First-principles data

Within hybrid DFT (HSE06), interstitial Cu in amorphous Hf2Si2O5N2 (remark: this method failed its lab check in oxides; a learned potential made the glass) is found to have a σ of ε(+2/+1) − E$_{VBM}$ over sites of 0.54 eV, a σ of ε(+1/0) − E$_{VBM}$ over sites of 0.52 eV, a σ of ε(0/-1) − E$_{VBM}$ over sites of 0.46 eV and a σ of ε(+1/-1) − E$_{VBM}$ over sites of 0.46 eV. Rh$_{Si}$ in a-O$_{0.6667}$Si$_{0.3333}$ was studied in hybrid DFT (HSE06) (remark: this method failed its lab check; a learned potential made the glass; HSE06 spreads holes too much in silica), where its σ of ε(+1/0) − E$_{VBM}$ over sites equals 0.26 eV, its σ of ε(0/-1) − E$_{VBM}$ over sites equals 0.28 eV and its σ of ε(-1/-2) − E$_{VBM}$ over sites equals 0.35 eV. Within hybrid DFT (HSE06), Si$_{Al}$ in a-O$_{0.5714}$Al$_{0.2857}$Mg$_{0.1429}$ (remark: this method failed its lab check; a learned potential made the glass; the carrier often lies away from the defect) is found to have a σ of ε(+1/0) − E$_{VBM}$ over sites of 0.18 eV and a σ of ε(0/-1) − E$_{VBM}$ over sites of 0.36 eV. P$_{Al}$ in a-Al$_{0.4286}$O$_{0.4286}$N$_{0.1429}$ was studied in hybrid DFT (HSE06) (remark: this method failed its lab check in oxides; a learned potential made the glass; often metastable), where its σ of ε(0/-1) − E$_{VBM}$ over sites equals 0.89 eV.